Simulation summary

r²SCAN run on HfIr2Pt (P4/mmm) finished: shear modulus = 171 GPa, Young's modulus = 428 GPa, Poisson ratio = 0.25, density = 20.3 g/cm³, hydrostatic bulk modulus = 287 GPa, universal anisotropy index = 0.30
r²SCAN run on GdTaO₄ (No. 14) finished: shear modulus = 43 GPa, Young's modulus = 117 GPa
r²SCAN run on CuAu-I-type MnIr finished: shear modulus = 151 GPa, Young's modulus = 369 GPa, Poisson ratio = 0.23, density = 15.1 g/cm³, hydrostatic bulk modulus = 225 GPa, universal anisotropy index = 0.61
r²SCAN run on Ca₂AsPO₇ (No. 8) finished: shear modulus = 39.5 GPa, Young's modulus = 103 GPa, Poisson ratio = 0.30, density = 3.29 g/cm³, hydrostatic bulk modulus = 83.9 GPa, universal anisotropy index = 1.8
r²SCAN run on FePdAgAu (No. 99) finished: shear modulus = 42.2 GPa, Young's modulus = 115 GPa, Poisson ratio = 0.37, density = 12.5 g/cm³, hydrostatic bulk modulus = 144 GPa, universal anisotropy index = 0.62
r²SCAN run on Li2ZrN2 (P-3m1) finished: shear modulus = 122 GPa, Young's modulus = 285 GPa
r²SCAN run on Mg₃Rh₅ (No. 65) finished: shear modulus = 58.8 GPa, Young's modulus = 156 GPa, Poisson ratio = 0.33, density = 8.41 g/cm³, hydrostatic bulk modulus = 153 GPa, universal anisotropy index = 1.6
r²SCAN run on BaLaCu₂Ge₂ (No. 164) finished: shear modulus = 33.6 GPa, Young's modulus = 85.9 GPa, Poisson ratio = 0.28, density = 6.31 g/cm³, hydrostatic bulk modulus = 63.6 GPa, universal anisotropy index = 0.04
r2SCAN+U run on Ba₂Mo₃O₁₀ (No. 12) finished: shear modulus = 55.2 GPa, Young's modulus = 141 GPa, Poisson ratio = 0.27, density = 5.88 g/cm³, hydrostatic bulk modulus = 101 GPa, universal anisotropy index = 0.33
r2SCAN+rVV10 run on Cd₄Te₂SeS (No. 121) finished: shear modulus = 14 GPa, Young's modulus = 38 GPa
r²SCAN run on Hf₄InGaP₂ (No. 187) finished: shear modulus = 65.8 GPa, Young's modulus = 167 GPa, Poisson ratio = 0.27, density = 10.1 g/cm³, hydrostatic bulk modulus = 120 GPa, universal anisotropy index = 0.48
r²SCAN run on VNi₅ (No. 65) finished: shear modulus = 94.7 GPa, Young's modulus = 250 GPa, Poisson ratio = 0.32, density = 8.90 g/cm³, hydrostatic bulk modulus = 231 GPa, universal anisotropy index = 1.5
r²SCAN run on ZrTaB4 (P6/mmm) finished: shear modulus = 230 GPa, Young's modulus = 541 GPa
r²SCAN run on Ca₂Pt₂Si (No. 15) finished: shear modulus = 41.2 GPa, Young's modulus = 107 GPa, Poisson ratio = 0.30, density = 8.01 g/cm³, hydrostatic bulk modulus = 85.8 GPa, universal anisotropy index = 0.63
r²SCAN run on CuScSe₂ (No. 12) finished: shear modulus = 33.9 GPa, Young's modulus = 86.0 GPa, Poisson ratio = 0.27, density = 5.33 g/cm³, hydrostatic bulk modulus = 60.7 GPa, universal anisotropy index = 0.37; vs experimental value: CuScSe2 (trigonal, P-3): density 5.39 g/cm³ (X-ray)
r2SCAN+rVV10 run on CuMoTeO6 (P21212) finished: shear modulus = 35.5 GPa, Young's modulus = 90.3 GPa, Poisson ratio = 0.27, density = 5.53 g/cm³, hydrostatic bulk modulus = 59.8 GPa, universal anisotropy index = 1.2
r²SCAN run on La₃Ag (No. 123) finished: shear modulus = 14.5 GPa, Young's modulus = 37.2 GPa, Poisson ratio = 0.29, density = 6.75 g/cm³, hydrostatic bulk modulus = 28.8 GPa, universal anisotropy index = 1.4
r²SCAN run on Ni₄PdPt₃ (No. 99) finished: shear modulus = 92.9 GPa, Young's modulus = 245 GPa, Poisson ratio = 0.32, density = 14.8 g/cm³, hydrostatic bulk modulus = 224 GPa, universal anisotropy index = 0.67
r²SCAN run on trigonal Ti₂C (No. 166) finished: shear modulus = 69 GPa, Young's modulus = 179 GPa
r2SCAN+rVV10 run on BiCu₂AlSe₄ (No. 121) finished: shear modulus = 5.0 GPa, Young's modulus = 14.5 GPa, Poisson ratio = 0.46, density = 5.84 g/cm³, hydrostatic bulk modulus = 63.0 GPa, universal anisotropy index = 2.6
PBEsol run on Ta₂O₅ (No. 12) finished: shear modulus = 36 GPa, Young's modulus = 91 GPa; vs experimental value: Ta2O5 (phase not stated): shear modulus 58 GPa (effective C44 of textured sputtered film, surface acoustic waves), Young's modulus 117 GPa (solid (dense) thin film)
r²SCAN run on NdEuCuS3 (Pnma) finished: shear modulus = 40.7 GPa, Young's modulus = 103 GPa, Poisson ratio = 0.26, density = 5.93 g/cm³, hydrostatic bulk modulus = 72.0 GPa, universal anisotropy index = 0.19
r²SCAN run on NiPd4Al5 (P4/mmm) finished: shear modulus = 63.6 GPa, Young's modulus = 170 GPa, Poisson ratio = 0.34, density = 7.49 g/cm³, hydrostatic bulk modulus = 173 GPa, universal anisotropy index = 1.5
r²SCAN run on Y4Sn2N (I4/mmm) finished: shear modulus = 41.4 GPa, Young's modulus = 106 GPa, Poisson ratio = 0.28, density = 5.73 g/cm³, hydrostatic bulk modulus = 78.4 GPa, universal anisotropy index = 0.50